Computed values

Calculations on CuRhSc2 in Fm-3m with DFT-r2SCAN yield an E above hull of 17 meV atom⁻¹, a cohesive energy of the solid of 5.00 eV atom⁻¹, a DOS(EF) of 0.60 per eV per atom, a bare linear specific-heat coefficient γb of 5.72 mJ/(mol K²) and a calculated density of 6.34 g cm⁻³.
Calculations on B2 RhFe in Pm-3m with DFT-r2SCAN yield a 50 K vibrational entropy of 3.8 J/(mol K), a 100 K vibrational entropy of 17.4 J/(mol K), a 200 K vibrational entropy of 43.0 J/(mol K), a 298 K vibrational entropy of 61.0 J/(mol K), a 600 K vibrational entropy of 94.6 J/(mol K) and a 1000 K vibrational entropy of 119.8 J/(mol K).
With DFT-r2SCAN, we obtain for YOs2Si2 in I4/mmm an E above hull of 0.0 meV atom⁻¹, a cohesive energy of the solid of 6.72 eV atom⁻¹, a DOS(EF) of 0.52 per eV per atom, a bare linear specific-heat coefficient γb of 6.10 mJ/(mol K²), a calculated density of 10.46 g cm⁻³ and a SOC-corrected formation energy of -0.770 eV atom⁻¹.
Calculations on Zn16NiSc2 in R3m with DFT-r2SCAN yield an E above hull of 23 meV atom⁻¹, a cohesive energy of the solid of 2.12 eV atom⁻¹, a DOS(EF) of 0.37 per eV per atom, a bare linear specific-heat coefficient γb of 16.5 mJ/(mol K²) and a calculated density of 7.12 g cm⁻³.
With DFT-r2SCAN, we obtain for Sc11Ni4Al9 in Cmmm an E above hull of 0.0 meV atom⁻¹, a cohesive energy of the solid of 4.54 eV atom⁻¹, a DOS(EF) of 0.47 per eV per atom, a bare linear specific-heat coefficient γb of 26.9 mJ/(mol K²) and a calculated density of 3.75 g cm⁻³.
With DFT-r2SCAN, we obtain for V2Ti2C3 in C2/m an E above hull of 89 meV atom⁻¹, a cohesive energy of the solid of 6.66 eV atom⁻¹, a DOS(EF) of 0.36 per eV per atom, a bare linear specific-heat coefficient γb of 5.95 mJ/(mol K²) and a calculated density of 5.14 g cm⁻³.
Calculations on ZnNi2Sc in Fm-3m with DFT-r2SCAN yield an E above hull of 48 meV atom⁻¹, a cohesive energy of the solid of 4.10 eV atom⁻¹, a DOS(EF) of 0.69 per eV per atom, a bare linear specific-heat coefficient γb of 6.48 mJ/(mol K²) and a calculated density of 7.08 g cm⁻³.
With DFT-r2SCAN, we obtain for CuNa2Se2 in Cmc21 an E above hull of 56 meV atom⁻¹, a cohesive energy of the solid of 3.03 eV atom⁻¹, a DOS(EF) of 0.71 per eV per atom, a bare linear specific-heat coefficient γb of 8.40 mJ/(mol K²) and a calculated density of 4.00 g cm⁻³.
Calculations on CuNb6AsP in P-6 with PBEsol+DMFT yield a Sommerfeld coefficient of 23.139 mJ/(mol K²).
Calculations on MgCa2Li4Si2N6 in C2/m with DFT-r2SCAN yield a heat capacity Cv at 50 K of 15 J/(mol K), a heat capacity Cv at 100 K of 69 J/(mol K), a heat capacity Cv at 200 K of 184 J/(mol K), a heat capacity Cv at 298 K of 256 J/(mol K), a heat capacity Cv at 600 K of 336 J/(mol K) and a heat capacity Cv at 1000 K of 360 J/(mol K).
With DFT-r2SCAN, we obtain for Cd4Ag2Na in I4/mmm an E above hull of 24 meV atom⁻¹, a cohesive energy of the solid of 1.66 eV atom⁻¹, a DOS(EF) of 0.35 per eV per atom, a bare linear specific-heat coefficient γb of 5.74 mJ/(mol K²) and a calculated density of 7.70 g cm⁻³.
Calculations on Zn2NbMg in Fm-3m with PBEsol+DMFT yield a Sommerfeld coefficient of 12.872 mJ/(mol K²).